Computed values

[HSE06+SOC] BaAlGeF (P4/nmm): intrinsic electrical conductivity divided by the relaxation time at 300 K = 38 ×10¹⁸ per Ω m s, intrinsic electrical conductivity divided by the relaxation time at 600 K = 44 ×10¹⁸ per Ω m s, intrinsic electrical conductivity divided by the relaxation time at 900 K = 48 ×10¹⁸ per Ω m s
[r2SCAN+SOC] Ba4AgSb3O12 (Im-3m) (remark: The undoped crystal's own electrons and holes change the coefficient by 10 μV/K or more up to 10¹⁹ per cm³ at 600 K and up to 10²⁰ at 900 K, and the second set's often at heavier doping and lower temperature too. Those values, of which some even have their sign reversed, hang on the gap, and on giving electrons and holes the same relaxation time. r2SCAN usually makes a gap too narrow. HSE06 gives these bands a gap of 1.23 eV): intrinsic electrical conductivity divided by the relaxation time at 300 K = 0.0010 ×10¹⁸ per Ω m s, intrinsic electrical conductivity divided by the relaxation time at 600 K = 0.14 ×10¹⁸ per Ω m s, intrinsic electrical conductivity divided by the relaxation time at 900 K = 0.91 ×10¹⁸ per Ω m s
[r2SCAN+SOC] ordered GeTe0.5Se0.5 (Pmc2_1) (remark: The undoped crystal's own electrons and holes change the coefficient by 10 μV/K or more up to 10¹⁹ per cm³ at 600 K and up to 10²⁰ at 900 K, and the second set's often at heavier doping and lower temperature too. Those values hang on the gap, and on giving electrons and holes the same relaxation time. r2SCAN usually makes a gap too narrow. HSE06 gives these bands a gap of 0.36 eV): ratio of c-axis electrical conductivity to relaxation time at 300 K without doping = 0.0082 ×10¹⁸ per Ω m s, ratio of c-axis electrical conductivity to relaxation time at 600 K without doping = 0.30 ×10¹⁸ per Ω m s, ratio of c-axis electrical conductivity to relaxation time at 900 K without doping = 1.3 ×10¹⁸ per Ω m s
[r2SCAN+SOC] GaS2 (P-1) (remark: The undoped crystal's own electrons and holes change the coefficient by 10 μV/K or more up to 10¹⁸ per cm³ at 900 K, and the second set's often at heavier doping and lower temperature too. Those values hang on the gap, and on giving electrons and holes the same relaxation time. r2SCAN usually makes a gap too narrow. HSE06 gives these bands a gap of 2.16 eV): intrinsic electrical conductivity divided by the relaxation time at 900 K = 0.0025 ×10¹⁸ per Ω m s
[r2SCAN+SOC] YAuGe (P6_3mc) (remark: The undoped crystal's own electrons and holes change the coefficient by 10 μV/K or more up to 10²⁰ per cm³ at 300 K, up to 10²⁰ at 600 K and up to 10²⁰ at 900 K, and the second set's often at heavier doping and lower temperature too. Those values, of which some even have their sign reversed, hang on the overlap, and on giving electrons and holes the same relaxation time. r2SCAN can close a real gap. HSE06 gives these bands no gap): intrinsic electrical conductivity divided by the relaxation time at 300 K = 25 ×10¹⁸ per Ω m s, intrinsic electrical conductivity divided by the relaxation time at 600 K = 31 ×10¹⁸ per Ω m s, intrinsic electrical conductivity divided by the relaxation time at 900 K = 38 ×10¹⁸ per Ω m s
[HSE06+SOC] ordered Ga0.5Al0.5Sb (P-4m2): intrinsic electrical conductivity divided by the relaxation time at 600 K = 0.0010 ×10¹⁸ per Ω m s, intrinsic electrical conductivity divided by the relaxation time at 900 K = 0.030 ×10¹⁸ per Ω m s
[r2SCAN+SOC] BaCdPF (P4/nmm): intrinsic electrical conductivity divided by the relaxation time at 900 K = 0.0013 ×10¹⁸ per Ω m s
[HSE06+SOC] AgAuGa2Te4 (I-4): intrinsic electrical conductivity divided by the relaxation time at 300 K = 8.4e-06 ×10¹⁸ per Ω m s, intrinsic electrical conductivity divided by the relaxation time at 600 K = 0.0074 ×10¹⁸ per Ω m s, intrinsic electrical conductivity divided by the relaxation time at 900 K = 0.091 ×10¹⁸ per Ω m s
[HSE06+SOC] RuAsP (Pmn2_1): intrinsic electrical conductivity divided by the relaxation time at 600 K = 0.00059 ×10¹⁸ per Ω m s, intrinsic electrical conductivity divided by the relaxation time at 900 K = 0.028 ×10¹⁸ per Ω m s
[r2SCAN+SOC] BiRuSe (P2_1/c) (remark: The undoped crystal's own electrons and holes change the coefficient by 10 μV/K or more up to 10¹⁹ per cm³ at 600 K and up to 10²⁰ at 900 K, and the second set's often at heavier doping and lower temperature too. Those values, of which some even have their sign reversed, hang on the gap, and on giving electrons and holes the same relaxation time. r2SCAN usually makes a gap too narrow. HSE06 gives these bands a gap of 0.80 eV): undoped conductivity-to-relaxation-time ratio in the third most conductive principal direction at 300 K = 0.00042 ×10¹⁸ per Ω m s, undoped conductivity-to-relaxation-time ratio in the third most conductive principal direction at 600 K = 0.094 ×10¹⁸ per Ω m s, undoped conductivity-to-relaxation-time ratio in the third most conductive principal direction at 900 K = 0.71 ×10¹⁸ per Ω m s
[HSE06+SOC] CoTaTe2 (P3m1): undoped electrical conductivity over relaxation time along the a axis at 600 K = 0.015 ×10¹⁸ per Ω m s, undoped electrical conductivity over relaxation time along the a axis at 900 K = 0.30 ×10¹⁸ per Ω m s, ratio of c-axis electrical conductivity to relaxation time at 600 K without doping = 0.012 ×10¹⁸ per Ω m s, ratio of c-axis electrical conductivity to relaxation time at 900 K without doping = 0.18 ×10¹⁸ per Ω m s
[HSE06+SOC] Au2AsP2 (C2/m): intrinsic electrical conductivity divided by the relaxation time at 300 K = 1.8 ×10¹⁸ per Ω m s, intrinsic electrical conductivity divided by the relaxation time at 600 K = 4.1 ×10¹⁸ per Ω m s, intrinsic electrical conductivity divided by the relaxation time at 900 K = 6.9 ×10¹⁸ per Ω m s
[r2SCAN+SOC] NbSeBr3 (P2/c) (remark: The undoped crystal's own electrons and holes change the coefficient by 10 μV/K or more up to 10¹⁹ per cm³ at 900 K, and the second set's often at heavier doping and lower temperature too. Those values hang on the gap, and on giving electrons and holes the same relaxation time. r2SCAN usually makes a gap too narrow. HSE06 gives these bands a gap of 1.68 eV): intrinsic electrical conductivity divided by the relaxation time at 600 K = 0.00047 ×10¹⁸ per Ω m s, intrinsic electrical conductivity divided by the relaxation time at 900 K = 0.016 ×10¹⁸ per Ω m s
[r2SCAN+SOC] Cu2CdIn2Se5 (Cm) (remark: The undoped crystal's own electrons and holes change the coefficient by 10 μV/K or more up to 10¹⁹ per cm³ at 300 K, up to 10²⁰ at 600 K and up to 10²⁰ at 900 K, and the second set's often at heavier doping and lower temperature too. Those values, of which some even have their sign reversed, hang on the gap, and on giving electrons and holes the same relaxation time. r2SCAN can close a real gap. HSE06 gives these bands a gap of 0.58 eV): intrinsic electrical conductivity in the most conductive direction divided by the relaxation time at 300 K = 1.2 ×10¹⁸ per Ω m s, intrinsic electrical conductivity in the most conductive direction divided by the relaxation time at 600 K = 2.4 ×10¹⁸ per Ω m s, intrinsic electrical conductivity in the most conductive direction divided by the relaxation time at 900 K = 3.9 ×10¹⁸ per Ω m s, σ_2/τ (undoped, 300 K) = 0.87 ×10¹⁸ per Ω m s, σ_2/τ (undoped, 600 K) = 2.1 ×10¹⁸ per Ω m s, σ_2/τ (undoped, 900 K) = 3.6 ×10¹⁸ per Ω m s
[r2SCAN+SOC] BaAu2SnSe3S (P1) (remark: The undoped crystal's own electrons and holes change the coefficient by 10 μV/K or more up to 10¹⁸ per cm³ at 900 K, and the second set's often at heavier doping and lower temperature too. Those values hang on the gap, and on giving electrons and holes the same relaxation time. r2SCAN usually makes a gap too narrow. HSE06 gives these bands a gap of 1.29 eV): intrinsic electrical conductivity divided by the relaxation time at 600 K = 0.00068 ×10¹⁸ per Ω m s, intrinsic electrical conductivity divided by the relaxation time at 900 K = 0.023 ×10¹⁸ per Ω m s
[r2SCAN+SOC] K4OBr2 (I4/mmm): intrinsic electrical conductivity divided by the relaxation time at 900 K = 0.0020 ×10¹⁸ per Ω m s